C13H14MnNO3 in C2; r2SCAN+rVV10; elastic stiffness constant C11 20.0 GPa; elastic stiffness constant C12 9.4 GPa; elastic stiffness constant C13 9.1 GPa; elastic stiffness constant C22 22.8 GPa; elastic stiffness constant C23 7.8 GPa; elastic stiffness constant C33 22.9 GPa
RbRh4O8 in C2/m; r2SCAN; shortest Rh–O bond length 1.94 angstrom; shortest Rb–O bond length 2.97 angstrom
Au7Al in P-1; r2SCAN+SOC; density of electronic states g(E) within roughly 0.2 eV on either side of the Fermi level 0.273 states/eV per atom
Pnma LaRhO3(110) with a Cmc21 Zn2PN3(100) overlayer; r2SCAN+rVV10; work of interfacial separation 1.97 J m⁻²; minimum interfacial distance 1.94 angstrom; interface dipole potential 1.23 eV
PtP2O7 in P21/c, n-type conduction; r2SCAN + spin-orbit coupling; 600 K Seebeck coefficient when doped to 1e+18 carriers per cubic centimeter -660 μV K⁻¹; 600 K Seebeck coefficient when doped to 1e+19 carriers per cubic centimeter -462 μV K⁻¹; 600 K Seebeck coefficient when doped to 1e+20 carriers per cubic centimeter -269 μV K⁻¹; 600 K Seebeck coefficient when doped to 1e+21 carriers per cubic centimeter -122 μV K⁻¹
glassy Fe50Co31W9B10; r2SCAN (remark: a learned potential made the glass; some cells are partly ordered); constant-volume specific heat (harmonic approximation, 100 K) 0.196 J/(g K); constant-volume specific heat (harmonic approximation, 150 K) 0.269 J/(g K); constant-volume specific heat (harmonic approximation, 200 K) 0.309 J/(g K); constant-volume specific heat (harmonic approximation, 250 K) 0.333 J/(g K); constant-volume specific heat (harmonic approximation, 300 K) 0.348 J/(g K); constant-volume specific heat (harmonic approximation, 400 K) 0.365 J/(g K)
Ag2PdCl4 in Cmce; r2SCAN; calculated VBM–CBM gap 1.1 eV
SrBi2Al2O7 in R32; r2SCAN; F_vib(50 K) 67 meV atom⁻¹; F_vib(100 K) 64 meV atom⁻¹; F_vib(200 K) 50 meV atom⁻¹; F_vib(298 K) 30 meV atom⁻¹; F_vib(600 K) -68 meV atom⁻¹; F_vib(1000 K) -254 meV atom⁻¹
HfRuGa in P-62m, (10-10) surface, 6.1 Å film; r2SCAN; work function φ 4.3 eV
Mg3HgZn2S2Se4 in P1; r2SCAN; cell volume per atom 24 A^3/atom
U4TiO4Se4 in C2/m; HSE06; calculated Eg^dir 0.44 eV
Rb3CePu2Se6 in C2/m; r2SCAN+rVV10; formation energy relative to the convex hull 0.0 meV atom⁻¹; E_coh 4.43 eV atom⁻¹; crystal density 5.85 g/cc; heat of formation with spin-orbit effects included -1.874 eV atom⁻¹
LaIrPN in P4/nmm; r2SCAN; DOS(EF) 0.21 per eV per atom
Pd4AgAu in P2/c; r2SCAN; net magnetization 0.1 μB/atom
Ti11O18 in P1; r2SCAN+U; Ti 3d orbital occupancy per atom 2.1; band center ε_3d − E_VBM of occupied Ti states -4.11 eV; O 2p orbital occupancy per atom 5.0; band center ε_2p − E_VBM of occupied O states -5.11 eV
Sr5Bi2O2 in P4/mmm; r2SCAN+rVV10; calculated Eg^dir 0.96 eV; calculated energy gap including spin-orbit interaction 0.45 eV
Zr2MoRh in Fm-3m; r2SCAN; calculated VBM–CBM gap 0.0 eV
Al3P2As in Imm2; PBEsol; longitudinal wave velocity of the polycrystalline aggregate 7.026 km/s; transverse sound velocity vt of the polycrystalline aggregate 3.923 km/s; elastic-constant Debye temperature TD 469.4 K
YGaTe3 in Ama2; r2SCAN+rVV10; formation energy per atom -1.0 eV atom⁻¹
Fe8Si in I4/mmm; r2SCAN; DOS(EF) 0.58 per eV per atom
Na2MnInSe4 in P2/m; r2SCAN; principal EFG component Vzz at the Mn site -0.45 ×10²¹ V/m²; asymmetry parameter η of the Mn EFG tensor 0.54; size of the Mn NMR quadrupolar coupling CQ 3.58 MHz; maximum manganese nuclear quadrupole resonance (NQR) frequency 1.02 MHz; principal EFG component Vzz at the In site -1.66 ×10²¹ V/m²; asymmetry parameter η of the In EFG tensor 0.15
CaRhBi in Pnma; r2SCAN; reflectivity (450 nm) 38 %; reflectivity (550 nm) 36 %; reflectivity (633 nm) 39 %; reflectivity (650 nm) 41 %
FeNi14Sb in P4/mmm, 121Sb Mössbauer spectroscopy; r2SCAN; Sb isomer shift δ (vs. InSb) 3.44 mm/s; nuclear quadrupole coupling constant of antimony -0.90 mm/s; principal EFG component Vzz at the Sb site 2.05 ×10²¹ V/m²; asymmetry parameter η of the Sb EFG tensor 0.00
In2SbP in I-42d; r2SCAN+rVV10; crystal density 5.35 g/cc; E_compound − E_competing phases 22 meV atom⁻¹; E_coh 3.16 eV atom⁻¹
Sr2ZrPd3Sb4 in P-4m2; AM05; calculated VBM–CBM gap 0.0 eV
La8Ag2Au in C2/m; r2SCAN; La 5d orbital occupancy per atom 2.3; normalized first moment of the occupied La 5d projected density of states about EF -1.15 eV; La 4f orbital occupancy per atom 0.1; normalized first moment of the occupied La 4f projected density of states about EF -1.02 eV; Ag 4d orbital occupancy per atom 9.7; normalized first moment of the occupied Ag 4d projected density of states about EF -5.20 eV
PbCaF4 in P4/mmm; LDA (VWN); hole effective mass (harmonic mean over directions) 2.361 m₀
AlInWO6 in P312, -1% equibiaxial strain in (10-10); PBEsol; frequency of the lowest Γ-point optical mode (negative values denote imaginary frequencies) 105.9 1/cm; average high-frequency dielectric constant 5.822; n∞ (orientational average) 2.413
Ca2VF8 in C2/m; r2SCAN+U; depth of the opposite-spin VBM below the overall VBM 1.51 eV; E_CBM(opposite spin) − E_CBM 0.74 eV
HgZnP2O7 in C2; r2SCAN; shortest P–O bond length 1.51 angstrom; shortest Zn–O bond length 2.06 angstrom; shortest Hg–O bond length 2.23 angstrom
Pnma SrZnO2(001) on I-42d ZnSnAs2(101); r2SCAN+rVV10; work of interfacial separation 1.04 J m⁻²; minimum interfacial distance 1.96 angstrom; interface dipole potential -1.23 eV
Na2Cu2NpS4 in C2/m; r2SCAN; μ_Cu -0.04 μB; μ_Np 2.98 μB